DFT results

compound & space group & theory & result \\
\hline
HgCuCsF6 & #74 & r²SCAN & 5p orbital population per Cs atom (occupied states) 6.0; mean energy of the filled cesium 5p states measured from the valence band edge -5.11 eV; 3d orbital population per Cu atom (occupied states) 8.7; mean energy of the filled copper 3d states measured from the valence band edge -3.81 eV; 5d orbital population per Hg atom (occupied states) 9.9; mean energy of the filled mercury 5d states measured from the valence band edge -3.93 eV \\
Ca2TiNbN4 & P2/m & r²SCAN & 3d orbital population per Ti atom (occupied states) 2.2; mean energy of the filled titanium 3d states measured from the Fermi level -4.05 eV; 4d orbital population per Nb atom (occupied states) 3.0; mean energy of the filled niobium 4d states measured from the Fermi level -4.70 eV; 2p orbital population per N atom (occupied states) 4.4; mean energy of the filled nitrogen 2p states measured from the Fermi level -4.05 eV \\
Ca3Cu2Zn2P4 & P-3m1 & r²SCAN & 3d orbital population per Cu atom (occupied states) 9.8; mean energy of the filled copper 3d states measured from the valence band edge -3.73 eV; 3d orbital population per Zn atom (occupied states) 10; mean energy of the filled zinc 3d states measured from the valence band edge -8.25 eV; 3p orbital population per P atom (occupied states) 4.8; mean energy of the filled phosphorus 3p states measured from the valence band edge -3.68 eV \\
FeMoTi2 & #123 & r²SCAN & 3d orbital population per Ti atom (occupied states) 2.9; mean energy of the filled titanium 3d states measured from the Fermi level -1.60 eV; 4d orbital population per Mo atom (occupied states) 5.5; mean energy of the filled molybdenum 4d states measured from the Fermi level -1.80 eV; 3d orbital population per Fe atom (occupied states) 6.8; mean energy of the filled iron 3d states measured from the Fermi level -2.08 eV \\
Be2Rh2Li & #127 & r²SCAN & 4d orbital population per Rh atom (occupied states) 8.4; mean energy of the filled rhodium 4d states measured from the Fermi level -2.58 eV \\
ScZrPt4Ga2 & P-6m2 & r²SCAN & 4s orbital population per Ga atom (occupied states) 1.2; mean energy of the filled gallium 4s states measured from the Fermi level -7.16 eV; 4p orbital population per Ga atom (occupied states) 2.4; mean energy of the filled gallium 4p states measured from the Fermi level -3.71 eV \\
tetragonal Fe3B & I-4 & r²SCAN & 3d orbital population per Fe atom (occupied states) 6.7; mean energy of the filled iron 3d states measured from the Fermi level -2.86 eV; 2p orbital population per B atom (occupied states) 2.9; mean energy of the filled boron 2p states measured from the Fermi level -4.41 eV \\
Cu3LaTl2F12 & #2 & r2SCAN+U & 4f orbital population per La atom (occupied states) 0.2; mean energy of the filled lanthanum 4f states measured from the valence band edge -3.04 eV; 3d orbital population per Cu atom (occupied states) 9.0; mean energy of the filled copper 3d states measured from the valence band edge -3.95 eV; 2p orbital population per F atom (occupied states) 5.6; mean energy of the filled fluorine 2p states measured from the valence band edge -3.24 eV \\